{"compound": "strontium aluminum germanide Sr4Al7Ge16", "space_group": "P-43n", "method": "r2SCAN meta-GGA", "total spin moment per formula unit [μB]": 0.00}
{"compound": "manganese ruthenium silicide MnRu5Si4", "space_group": "P4/mmm", "method": "MS-B86bl", "remark": "not the ground state", "total spin moment [μB/formula unit]": 3.64}
{"compound": "Ba3Si6O9N4", "space_group": "P3", "method": "r2SCAN meta-GGA", "total magnetic moment per formula unit [μB]": 0.00}
{"compound": "potassium thallium vanadium fluoride KTl2V3F12", "space_group": "R-3m", "method": "r2SCAN+U", "total magnetic moment [μB per formula unit]": 6.00}
{"compound": "CsSb2Se4", "space_group": "C2/m", "method": "r2SCAN meta-GGA", "magnetic moment [μB per formula unit]": 0.00}
{"compound": "chalcopyrite MnGeAs2", "method": "AM05", "remark": "in its own antiferromagnetic order", "magnetic moment per formula unit [μB]": 0.00}
{"compound": "yttrium nickel iridium phosphide Y2NiIr4P3", "space_group": "P-4m2", "method": "r2SCAN meta-GGA", "magnetic moment [μB/formula unit]": 0.00}
{"compound": "NaVF3", "space_group": "P6322", "method": "r2SCAN+U", "magnetic moment [μB per formula unit]": 0.00}